{"compound": "ScPd2Ge", "space_group": "Cmcm", "method": "r2SCAN", "magnitude of CQ(Pd) [MHz]": 96.7, "highest zero-field quadrupole resonance frequency of the Pd nuclei [MHz]": 27.5, "electric field gradient Vzz at Ge [×10²¹ V/m²]": 4.09, "η of the EFG at Ge": 0.56, "magnitude of CQ(Ge) [MHz]": 19.4, "highest zero-field quadrupole resonance frequency of the Ge nuclei [MHz]": 3.15}
{"compound": "CaPd3Bi", "space_group": "Imma, No. 74", "method": "r2SCAN", "magnitude of CQ(Bi) [MHz]": 346, "highest zero-field quadrupole resonance frequency of the Bi nuclei [MHz]": 56.8}